DFT results

* Li3W2N5 (Cmc21): r²SCAN+rVV10 volume of the unit cell 494.0 Å³, number of formula units Z 4
* Sr2NiF6 (P-3m1): SCAN+rVV10 volume of the unit cell (9 atoms) 111.4 Å³
* LaScSb (I4/mmm): PET-OMat-S (machine-learned potential) volume of the unit cell (Z = 4) 346.4 Å³, volume per atom 28.87 Å³
* double perovskite NbO<sub>6</sub>Sr<sub>2</sub>Yb: r2SCAN unit cell volume (20 atoms) 276.6 Å³
* Ga7PAs6 (R3m): PET-MAD-S 1.6 (machine-learned potential) volume of the unit cell (hexagonal axes, Z = 3) 942.0 Å³
* TaFe2Ga (Fm-3m): MS2 volume of the conventional unit cell 199.1 Å³, number of formula units Z 4
* Ta<sub>3</sub>W<sub>2</sub> (R-3m): vdW-DF3-opt2 unit cell volume (hexagonal axes, 15 atoms) 253.8 Å³
* MgBi2HfO6 (R3): HSE06 unit-cell volume (hexagonal axes) 406.6 Å³, number of formula units Z 3
* Hf<sub>2</sub>Si<sub>4</sub>W<sub>3</sub> (P2<sub>1</sub>/c): r2SCAN cell volume 276.8 Å³, number of atoms in the cell 18
* Cu<sub>4</sub>HfMg (F-43m): PBEsol unit-cell volume 334.3 Å³, number of formula units Z 4
* CuMn<sub>2</sub>S<sub>4</sub>Sc (P4/mmm): PBE unit-cell volume 129.0 Å³, number of atoms in the cell 8
* CoF<sub>6</sub>PdRb<sub>2</sub> (P4/mmm): r²SCAN+U unit-cell volume (Z = 1) 150.0 Å³, volume per atom 15.00 Å³
* Ba2AlTaO6 (Fm-3m): r2SCAN volume of the conventional unit cell (Z = 4) 507.2 Å³, volume per atom 12.68 Å³
* In2SbAs (P3m1): r2SCAN unit cell volume 252.7 Å³, number of formula units Z 2, volume per atom 31.59 Å³
* CoO<sub>5</sub>RuSr (P2<sub>1</sub>/c): r²SCAN+U conventional cell volume 398.7 Å³, number of atoms in the cell 32
* GaRh<sub>3</sub> (Pmmn): r2SCAN unit-cell volume 110.3 Å³, number of atoms in the cell 8
* Fe<sub>2</sub>MnTa<sub>3</sub> (P4/mmm): PBEsol unit cell volume (6 atoms) 83.69 Å³
* BaBiHgRb (F-43m): PET-MAD-S 1.6 (machine-learned potential) unit cell volume 632.7 Å³, number of atoms in the cell 16
* O<sub>16</sub>Ti<sub>5</sub>Tl<sub>12</sub> (I-43m): r2SCAN cell volume V (66 atoms) 1373 Å³, volume per atom 20.80 Å³
* NbRh2Zn (I4/mmm): WC unit-cell volume (Z = 2) 115.8 Å³, volume per atom 14.47 Å³
* α-lanthanum carbide: HSE06 unit-cell volume 101.6 Å³, number of formula units Z 2
* Be<sub>3</sub>Ir<sub>4</sub>Zn (P4/mmm): r2SCAN volume of the conventional unit cell 92.00 Å³, number of formula units Z 1
* Co<sub>2</sub>MnNi<sub>6</sub> (C2/m): r2SCAN unit cell volume 196.1 Å³, number of atoms in the cell 18
* Cs<sub>2</sub>H<sub>6</sub>RuTe (Cm): r2SCAN unit cell volume (Z = 2) 450.6 Å³, volume per atom 22.53 Å³